First-principles data

Formula  Symmetry  Functional  Remark  Magnetic moment per formula unit [μB]
Cs$_2$F$_5$FeKO  I4mm  r2SCAN+U  -  0.00
InSbTe$_2$  R3m  r2SCAN+rVV10  -  0.00
Fe$_5$Ni$_2$  C2/m  PBE  -  14.07
Co₃TlN  Pm3̄m  PBEsol  another spin order may be lower  2.88
Mn$_3$Zr  R$\bar{3}$m  r²SCAN  -  0.00
NbO$_8$ScSe$_2$  P2$_1$/c  HSE06  -  0.00
AsCuTl  P4/nmm  r²SCAN  -  0.00
LiBC8  C2/m  r²SCAN  -  0.00
Li$_2$IrF$_6$ (lithium hexafluoroiridate(IV))  P4$_2$/mnm  r²SCAN  -  1.00
I$_3$NiRb  P6$_3$/mmc  r2SCAN+rVV10  -  0.00
Y11Ga20TiO48  F222  PBEsol  the magnetic order is undecided  1.00
AgBiO$_2$  R$\bar{3}$m  r²SCAN  -  0.00
strontium copper tellurate (Sr₂CuTeO₆)  I4/m  r2SCAN+U+rVV10  -  0.00
AlNb$_2$Tc  Fm$\bar{3}$m  PBEsol  -  0.00
chalcopyrite copper aluminum sulfide  -  r2SCAN+rVV10  -  0.00
F$_{15}$Mn$_2$Ti$_2$  P2$_1$  r2SCAN+U+rVV10  the magnetic order is undecided  7.00